Within r2SCAN, ordered Hf0.5Zr0.5IrSb (Pm) is found to have an energy of formation of -1.08 eV/atom.

ordered Ta2.5Nb0.5IrNi2 (I4/mmm) was studied in PBEsol, where its energy of formation equals -0.29 eV/atom.

Within r2SCAN+U, double perovskite TiMgLa2O6 is found to have a density of 6.05 g/cm³ and an energy above competing phases of -32 meV/atom.

Within r2SCAN, In3Au2RhMg3 (P-62m) is found to have a plasma frequency of 5.12 eV, a rms Fermi velocity of 8.57 ×10⁵ m/s, a resistivity times mean free path of 17.5 ×10⁻¹⁶ Ω m², a lowest plasma frequency of 4.30 eV, a highest plasma frequency of 5.49 eV and a resistivity times mean free path along best axis of 16.3 ×10⁻¹⁶ Ω m².